HSE06 predicts that the Ta-Nb-V-Al compound TaNb$_3$V$_4$Al$_4$ (No. 25) has a volume of the unit cell (12 atoms) of 184.4 Å³ and a volume per atom of 15.36 Å³.
PBEsol gives CdTe (cadmium telluride) a conventional cell volume of 273.8 Å³ and a number of formula units Z of 4.
HSE06 gives Ba2CdSeO6 (Fm-3m) a cell volume (40 atoms) of 542.3 Å³ and a volume per atom of 13.56 Å³.
r2SCAN gives C11b Cr2Al (I4/mmm) a volume of the unit cell of 73.69 Å³ and a number of formula units Z of 2.
r2SCAN+rVV10 gives RbCdCl$_3$ (rubidium cadmium chloride) (No. 62) a unit-cell volume (20 atoms) of 531.4 Å³.
LAK predicts that wolframite InO$_4$Ta has a cell volume (Z = 2) of 148.9 Å³ and a volume per atom of 12.41 Å³.
SevenNet-l3i5 (machine-learned potential) predicts that BiOSeTl (No. 123) has a unit cell volume of 94.47 Å³ and a number of atoms in the cell of 4.
MACE-MPA-0 (machine-learned potential) gives AsNbPTa (No. 44) a volume of the unit cell (8 atoms) of 132.1 Å³.
PET-OMat-S (machine-learned potential) gives hexagonal K$_3$Sb a unit cell volume of 353.7 Å³ and a number of formula units Z of 2.
r2SCAN+rVV10 predicts that La4AsTe7 (P-4m2) has a conventional cell volume (12 atoms) of 370.4 Å³.
r2SCAN gives Sr$_3$Ag$_7$Ge$_4$ (strontium silver germanide) (No. 12) a cell volume of 608.7 Å³ and a number of atoms in the cell of 28.
LDA gives CsRb2Na3As2 (R-3m) a unit cell volume (hexagonal axes) of 827.2 Å³, a number of formula units Z of 3 and a volume per atom of 34.47 Å³.
r2SCAN predicts that SrAlSbO4 (P21/c) has a unit cell volume of 427.3 Å³, a number of atoms in the cell of 28 and a volume per atom of 15.26 Å³.
PBE gives VSi5C6 (P-4m2) a unit cell volume (12 atoms) of 128.5 Å³.
r2SCAN+rVV10 gives Li$_6$O$_7$Si$_2$ (No. 113) a cell volume (Z = 2) of 310.2 Å³ and a volume per atom of 10.34 Å³.
PBEsol predicts that CuTiO$_2$ (copper titanium oxide) (No. 166) has a cell volume V (hexagonal axes, Z = 3) of 131.5 Å³.
PBEsol predicts that the Ir-Pd compound IrPd$_3$ (No. 221) has a unit cell volume of 57.50 Å³ and a number of atoms in the cell of 4.
r2SCAN predicts that the Ni-Au-In compound NiAuIn (No. 194) has a conventional cell volume of 96.18 Å³, a number of atoms in the cell of 6 and a volume per atom of 16.03 Å³.
PBEsol predicts that Pd4AlGa3 (Im-3m) has a conventional cell volume of 228.3 Å³ and a number of atoms in the cell of 16.
PBE gives ScAl$_3$N$_4$ (scandium aluminum nitride) (No. 221) a conventional cell volume of 75.11 Å³ and a number of formula units Z of 1.
vdW-DF-cx gives C$_2$H$_6$Br$_5$SeTa (No. 36) a unit-cell volume (Z = 4) of 1134 Å³.
PBEsol gives MgLa$_2$TiO$_6$ (magnesium lanthanum titanium oxide) (No. 14) a unit cell volume (20 atoms) of 240.8 Å³.
r2SCAN predicts that the Ca-Ag-Sn compound CaAg$_6$Sn$_2$ (No. 123) has a unit cell volume (Z = 1) of 193.3 Å³.
r2SCAN gives Fe$_3$V$_2$O$_8$ (iron vanadium oxide) (No. 12) a volume of the unit cell of 282.6 Å³, a number of formula units Z of 2 and a volume per atom of 10.87 Å³.